Calculated properties

Calculations on trigonal BiMgInBr6 (P-31c, #163) with r2SCAN+rVV10 yield a hole mass (in the ab plane) of 1.2 m_e and a hole mass (along c) of 0.56 m_e.

Calculations on orthorhombic Ag5PSe4Cl2 (Amm2, #38) with r²SCAN yield a hole mass (along b) of 0.63 m_e, a hole mass (along c) of 0.94 m_e and a hole mass (along a) of 6.2 m_e.